Task: estimate the r²SCAN result for LaAgBiO [P4/nmm].
Answer: electric field gradient (EFG) V_zz at lanthanum nuclei 7.38 ×10²¹ V/m², (V_xx − V_yy)/V_zz at the La site 0.00, absolute value of eQV_zz/h at the lanthanum nucleus 36.8 MHz, highest-frequency La NQR line 7.88 MHz, electric field gradient (EFG) V_zz at silver nuclei -0.90 ×10²¹ V/m² and (V_xx − V_yy)/V_zz at the Ag site 0.00

Task: estimate the r2SCAN+rVV10 result for NaAgGaCl5 [C2/c].
Answer: energy above the hull (EAH) 67 meV atom⁻¹, E_coh per atom 3.11 eV per atom and density 3.02 g/cc

Q: What does r2SCAN+rVV10 give for La4Bi2SbN2 [C2/m]?
A: The calculated bandgap is 0.00 eV.

Q: What does r²SCAN give for HfNiZn2 [Cmcm]?
A: The L* (CIELAB colour) is 78, the a* is 1, the b* value is -2 and the chroma C* is 2.

Q: What does r²SCAN give for BaPtAuZn2 [I4mm]?
A: The electronic density of states N(E_F) with SO coupling is 0.42 per eV per atom.

Q: What does HSE06 give for zincblende MgTe?
A: The lattice thermal conductivity along the a axis at 300 K from the Boltzmann transport equation with HSE06 is 17.69 W/mK, the HSE06 phonon thermal conductivity in the b direction at 300 K from Boltzmann transport theory is 17.69 W/mK, the BTE-predicted c-direction phonon thermal conductivity κ_ph at 300 K in HSE06 is 17.69 W/mK, the cutoff MFP giving half of the total lattice thermal conductivity at 300 K by the BTE with the HSE06 hybrid functional is 143.2 nm, the HSE06-BTE average κ_lat at 300 K with no isotope scattering is 18.63 W/mK and the proportion of heat-carrying phonon scattering due to 4-phonon interactions at 300 K (Peierls-Boltzmann equation, HSE06 hybrid functional) is 20.0 %.

Q: What does r²SCAN give for ScW5 [C2/m]?
A: The average distance from the W site to the atoms in its nearest-neighbour shell is 2.934 angstrom.

Task: estimate the r²SCAN result for La4PtAl12 [Im-3m].
Answer: electronic density of states N(E_F) with SO coupling 0.22 per eV per atom and cohesive energy per atom with spin-orbit coupling (SOC) 4.28 eV per atom

Task: estimate the r²SCAN result for Y2PdCu4Ga3 [P-4m2].
Answer: V/N 16.9 Å³ per atom

Q: What does r²SCAN give for Ca3Mg5 [Cmmm]?
A: The ρλ figure of merit along the worst transport axis is 15.8 ×10⁻¹⁶ Ω m².

Q: What does HSE06 give for alpha-AgGaO2 [R-3m]?
A: The calculated bandgap is 2.03 eV.
As measured, it has a band gap of 2.38 eV (α, delafossite).

Q: What does a learned potential give for non-crystalline Al0.45La0.44Si0.11O1.555?
A: The density is 4.588 g/cc, the atom density is 69.755 atoms/nm³ and the mean coordination number (CN) of cations is 5.436.

Task: estimate the HSE06 result for MnNi2CuN [P4/mmm] (remark: not the ground state).
Answer: V/N 11.3 Å³ per atom

Task: estimate the r²SCAN result for Nb2Ni2Ir [P4/mbm].
Answer: V/N 14.1 Å³ per atom

Q: What does r²SCAN give for In6Ga2Bi [C2/m]?
A: The second-order elastic constant C46 is 2.1 GPa.

Task: estimate the r²SCAN result for Ta2Co [I4/mcm].
Answer: superconducting gap parameter Δ 0.24 meV, superconducting gap spread 43 %, λ_L 67 nm, coherence length ξ 190 nm, electronic specific heat coefficient γ including electron-phonon enhancement 8.1 mJ/(K² mol of formula units) and D(E_F) including both spins 0.74 per eV per atom

Task: estimate the HSE06+D3 result for a sheet of MgAl2Se4 [R-3m] (2 layers).
Answer: cleavage energy 0.19 J m⁻²

Q: What does LDA give for MgCdPb2O4 [Pmm2]?
A: The average electron effective mass is 0.68 mₑ.

Task: estimate the r2SCAN+SOC result for holes in cubic perovskite CsMgF3.
Answer: Seebeck coefficient at 600 K and a carrier concentration of 1e+18 cm⁻³ 838 μV K⁻¹, Seebeck coefficient at 600 K and a carrier concentration of 1e+19 cm⁻³ 640 μV K⁻¹, Seebeck coefficient at 600 K and a carrier concentration of 1e+20 cm⁻³ 443 μV K⁻¹ and Seebeck coefficient at 600 K and a carrier concentration of 1e+21 cm⁻³ 254 μV K⁻¹

Task: estimate the r2SCAN+rVV10 result for ScTe5 [Cm].
Answer: rigidity modulus 17.9 GPa, Young's modulus E 44.9 GPa, Poisson's coefficient ν 0.26, density 6.24 g/cc, bulk modulus 29.6 GPa and Ranganathan–Ostoja-Starzewski anisotropy index 1.1

Task: estimate the r2SCANh result for TlAgZn14S16 [P3m1].
Answer: V/N 20.3 Å³ per atom

Task: estimate the r²SCAN result for Sc4Pd4Pt5 [I4/m].
Answer: bare plasma frequency ω_pl 3.28 eV, rms electron group velocity at E_F 4.32 ×10⁵ m/s, ρλ 21.4 ×10⁻¹⁶ Ω m², plasma frequency along the direction where it is lowest 3.27 eV, maximum Drude plasma frequency 3.29 eV and ρλ along the most favorable axis 20.6 ×10⁻¹⁶ Ω m²

Q: What does r2SCAN with HSE06 band edges give for a Cl-for-S substitution in KNaS [Pnma] (remark: further charges may be stable)?
A: The transition level ε(0/+1) measured from the VBM is 3.54 eV and the transition level ε(0/+1) measured down from the CBM is 0.07 eV.

Q: What does r2SCAN+rVV10 give for C18H15F4IrNO [P-1]?
A: The C 2p PDOS per atom integrated over occupied states is 2.6, the C 2p-band center vs. VBM (occupied states) is -5.91 eV, the O 2p PDOS per atom integrated over occupied states is 4.4, the O 2p-band center vs. VBM (occupied states) is -6.51 eV, the F 2p PDOS per atom integrated over occupied states is 5.0 and the F 2p-band center vs. VBM (occupied states) is -7.12 eV.